Calculations on MgWNi14 in P4/mmm with r²SCAN yield a site-resolved magnetic moment (W) of -0.08 Bohr magnetons. Calculations on Au3GeBi2 in Imm2 with r²SCAN yield a total DOS at the Fermi energy calculated with SOC of 0.44 per eV per atom. Calculations on TiGeO4 in I-4m2 (-3.6% equibiaxial strain in (110)) with HISS yield a mean atomic volume of 10 Å^3/atom. Calculations on LaYIr2B2N2 in P4mm with r²SCAN yield an unscreened plasma frequency of 2.92 eV, an RMS Fermi velocity of 4.52 ×10⁵ m/s, a ρλ of 30.1 ×10⁻¹⁶ Ω m², a minimum plasma frequency of 2.85 eV, a highest plasma frequency ω_p in any direction of 2.95 eV and a ρ × λ (best axis) of 27.7 ×10⁻¹⁶ Ω m². Calculations on Ba3YSb2O9 in P-3m1 with r²SCAN yield an elastic constant C11 of 248 GPa, an elastic constant C12 of 84.3 GPa, an elastic constant C13 of 86.7 GPa, an elastic constant C33 of 230 GPa, an elastic constant C44 of 89.0 GPa and an elastic constant C14 of -10.0 GPa. Calculations on NaPdO6Br in P312 with PBEsol (remark: doubtful: two programs disagree under PBEsol) yield a hole conductivity effective mass (directional harmonic mean) of 5.736 m₀. With r²SCAN, we obtain for BaCuMgSe3 in Cmcm a magnitude of the Cu quadrupole coupling constant of 7.98 MHz, a highest ν_NQR(Cu) of 4.48 MHz, a zz component of the Mg electric-field-gradient tensor in its principal axis system of -0.15 ×10²¹ V/m², a η_Q(Mg) of 0.10, a magnitude of the Mg quadrupole coupling constant of 0.714 MHz and a highest ν_NQR(Mg) of 0.214 MHz. With r2SCAN with HSE06 band edges, we obtain for C on Al's site in RuAl2 in Fddd (remark: further charges may be stable) an unpaired electron count at charge -1 of 0.00 and an unpaired electron count at charge -2 of 1. Calculations on wurtzite AlSb in P6_3mc with r2SCAN+rVV10 and r2SCAN yield an elastic constant C11 of 104 GPa, an elastic constant C12 of 39.1 GPa, an elastic constant C13 of 27.3 GPa, an elastic constant C33 of 122 GPa and an elastic constant C44 of 25.2 GPa. Calculations on Ti2V3Mn in R-3m with r²SCAN yield a mean atomic volume of 14 Å^3/atom. With r²SCAN, we obtain for the (101) facet of Zr4CuP in P4/mcc a surface formation energy of 1.8 J m⁻². With r²SCAN, we obtain for Sr2Ir4ZnSn3 in P-4m2 a ρλ figure of merit along the worst transport axis of 30.2 ×10⁻¹⁶ Ω m². With r2SCAN+rVV10, without spin-orbit coupling, over all directions, we obtain for In2TeS4 in I4/m an electron effective mass of 0.33 m₀. With r²SCAN, we obtain for K2Pd6Si in Fm-3m a shear modulus G of 14 GPa and a Young's modulus of elasticity of 40 GPa. With DD-RSH-CAM, we obtain for the O self-interstitial (O_i) in Lu3B5O12 in Pmna a (-1/-2) charge transition level above the VBM of 5.61 eV and a (-1/-2) charge transition level below the CBM of 3.38 eV. With r²SCAN, we obtain for Sc5Ni4Ga in P4/mmm a mean interband ε″ (800–2500 nm) of 21. Calculations on VCrRuGa in F-43m with r²SCAN yield a real part of the relative permittivity at 633 nm of 16 and an imaginary dielectric function ε_2(633 nm) of 22. Calculations on Pd3Te2 in Cmcm with PBEsol + SOC yield a room-temperature resistivity of 41 micro-ohm cm. With r²SCAN, we obtain for NiIrGa in C2/m a total DOS at the Fermi energy calculated with SOC of 0.48 per eV per atom. With PBEsol, we obtain for L12 MnNi3 in Pm-3m a near-Fermi-level density of states (DOS, window half-width ≈ 0.4 eV) of 1.146 states/eV per atom, a DOS spin polarization near E_F of 18.39 %, a largest atomic spin magnetic moment of 3.064 Bohr magnetons, a magnetocrystalline anisotropy K per atom (K > 0 for an easy axis) of 0.000 meV/atom, a MCA energy density (+ easy axis, − easy plane) of 0.000 MJ/m³ and an orbital magnetic moment μ_L of the most magnetic species of 0.017 Bohr magnetons. Measurements on MnNi3 (Pm-3m) find an ordered moment of 3.15 μB (for Mn, atomically ordered alloy, approximate value) and a magnetic anisotropy constant of 0.03 MJ/m³ (L1_2). With r²SCAN, we obtain for Cs3Mg2Cl7 in I4/mmm a bulk elastic modulus of 25 GPa. With r²SCAN, we obtain for lukkulaisvaaraite (Ag2Pd14Te9) an elastic constant C16 of -6.4 GPa. Calculations on Rb2SrP2O6 in C2/m (300 K) with r²SCAN yield a constant-volume heat capacity of 1.84 MJ/(m³ K). Calculations on MgFeF5 in P2_1/c with r2SCAN+U yield a formation energy per atom of -3.1 eV atom⁻¹. Calculations on GaSnBiTe in R3m with r2SCAN+rVV10 yield an unscreened plasma frequency of 0.57 eV, an RMS Fermi velocity of 3.22 ×10⁵ m/s, a ρλ of 504 ×10⁻¹⁶ Ω m², a minimum plasma frequency of 0.51 eV, a highest plasma frequency ω_p in any direction of 0.68 eV and a ρ × λ (best axis) of 365 ×10⁻¹⁶ Ω m². With r2SCAN+rVV10, we obtain for Sr3InO in C2/m an unscreened plasma frequency of 2.39 eV, an RMS Fermi velocity of 4.15 ×10⁵ m/s, a ρλ of 39.1 ×10⁻¹⁶ Ω m², a minimum plasma frequency of 1.63 eV, a highest plasma frequency ω_p in any direction of 3.15 eV and a ρ × λ (best axis) of 25.5 ×10⁻¹⁶ Ω m². With r²SCAN, we obtain for EuCN2 in Pnma a computed direct gap E_g^dir of 0.62 eV. Calculations on SrCuScSe2S in Cmcm with r2SCAN + SOC (remark: The undoped crystal's own electrons and holes change the coefficient by 10 μV/K or more up to 10¹⁸ per cm³ at 900 K, and the second set's often at heavier doping and lower temperature too. Those values hang on the gap, and on giving electrons and holes the same relaxation time. r2SCAN usually makes a gap too narrow. HSE06 gives these bands a gap of 1.57 eV) yield an intrinsic a-axis conductivity normalised by the relaxation time τ at 600 K of 0.00068 ×10¹⁸ per Ω m s, an intrinsic a-axis conductivity normalised by the relaxation time τ at 900 K of 0.028 ×10¹⁸ per Ω m s, a ratio of b-axis electrical conductivity to relaxation time at 600 K without doping of 0.00025 ×10¹⁸ per Ω m s, a ratio of b-axis electrical conductivity to relaxation time at 900 K without doping of 0.010 ×10¹⁸ per Ω m s, a c-axis electrical conductivity per relaxation time σ/τ of the undoped material at 600 K of 0.00022 ×10¹⁸ per Ω m s and a c-axis electrical conductivity per relaxation time σ/τ of the undoped material at 900 K of 0.0093 ×10¹⁸ per Ω m s. With r²SCAN, we obtain for Cu2HfTe3 in C2/m (uniaxially strained by -3.6% along [100], zero transverse strain) a computed lowest direct band-gap energy E_dir of 0.451 eV. Calculations on Fm-3m Li2S(110) on P63/mmc K3P(10-10) with r2SCAN+rVV10 yield a work of separation of 0.376 J m⁻², a shortest distance across the interface of 2.26 Å and a potential step due to the interface dipole of 0.451 eV. With r²SCAN, we obtain for VAu2 on ZnO(10-10) an interface energy per unit area of 0.48 J m⁻². With r²SCAN, we obtain for ZrTeO5 in C2/c a formation energy per atom of -2.2 eV atom⁻¹.